First-principles data

Calculations on the 99Ru Mössbauer resonance in Sn3PtRu2Mg3 in P-62m with r2SCAN yield an isomer shift against Ru metal (Ru) of -0.65 mm/s, a quadrupole coupling (Ru) of 0.52 mm/s, a field gradient Vzz (Ru) of 6.70 ×10²¹ V/m² and a field gradient's asymmetry (Ru) of 0.00.
Calculations on the 99Ru Mössbauer resonance in RuDyB2 in Pnma with r2SCAN yield an isomer shift against Ru metal (Ru) of -0.20 mm/s, a quadrupole coupling (Ru) of 0.50 mm/s, a field gradient Vzz (Ru) of 6.45 ×10²¹ V/m² and a field gradient's asymmetry (Ru) of 0.78.
Calculations on the 99Ru Mössbauer resonance in ZnRu2Hf in P4/mmm with r2SCAN yield an isomer shift against Ru metal (Ru) of -0.32 mm/s, a quadrupole coupling (Ru) of -0.43 mm/s, a field gradient Vzz (Ru) of -5.51 ×10²¹ V/m² and a field gradient's asymmetry (Ru) of 0.67.
Calculations on the 99Ru Mössbauer resonance in Ir5RuY6 in Immm with r2SCAN yield an isomer shift against Ru metal (Ru) of -0.29 mm/s, a quadrupole coupling (Ru) of -0.07 mm/s, a field gradient Vzz (Ru) of -0.89 ×10²¹ V/m² and a field gradient's asymmetry (Ru) of 0.21.
Calculations on the 99Ru Mössbauer resonance in RuO2 in Pbcn with r2SCAN yield an isomer shift against Ru metal (Ru) of -0.29 mm/s, a quadrupole coupling (Ru) of -0.47 mm/s, a field gradient Vzz (Ru) of -6.03 ×10²¹ V/m² and a field gradient's asymmetry (Ru) of 0.42.
Calculations on the 99Ru Mössbauer spectrum of TiMnRu2 in Fm-3m with r2SCAN yield an isomer shift against Ru metal (Ru) of -0.08 mm/s, a quadrupole coupling (Ru) of 0.10 mm/s, a field gradient Vzz (Ru) of 1.35 ×10²¹ V/m² and a field gradient's asymmetry (Ru) of 0.00.
With r2SCAN, we obtain for the 99Ru Mössbauer spectrum of Hf2TcRu in Fm-3m an isomer shift against Ru metal (Ru) of -0.06 mm/s and a quadrupole coupling (Ru) of 0.00 mm/s.
Calculations on the 99Ru Mössbauer spectrum of MgMnRuGa in F-43m with r2SCAN yield an isomer shift against Ru metal (Ru) of -0.44 mm/s, a quadrupole coupling (Ru) of -0.03 mm/s, a field gradient Vzz (Ru) of -0.33 ×10²¹ V/m² and a field gradient's asymmetry (Ru) of 0.00.
With r2SCAN+rVV10, we obtain for the 99Ru Mössbauer resonance in RuY3Br3 in P2_1/m an isomer shift against Ru metal (Ru) of 0.25 mm/s, a quadrupole coupling (Ru) of -1.25 mm/s, a field gradient Vzz (Ru) of -16.1 ×10²¹ V/m² and a field gradient's asymmetry (Ru) of 0.20.
With r2SCAN+rVV10, we obtain for the 99Ru Mössbauer resonance in Ru2Cs3As3 in P2_1/m an isomer shift against Ru metal (Ru) of -0.38 mm/s, a quadrupole coupling (Ru) of -0.70 mm/s, a field gradient Vzz (Ru) of -8.98 ×10²¹ V/m² and a field gradient's asymmetry (Ru) of 0.50.
Calculations on the 99Ru Mössbauer resonance in Ga2IrRu in Fm-3m with r2SCAN yield an isomer shift against Ru metal (Ru) of -0.67 mm/s and a quadrupole coupling (Ru) of 0.00 mm/s.
With r2SCAN, we obtain for the 99Ru Mössbauer resonance in RuCoCr2 in Pmmm an isomer shift against Ru metal (Ru) of 0.00 mm/s, a quadrupole coupling (Ru) of -0.22 mm/s, a field gradient Vzz (Ru) of -2.82 ×10²¹ V/m² and a field gradient's asymmetry (Ru) of 0.34.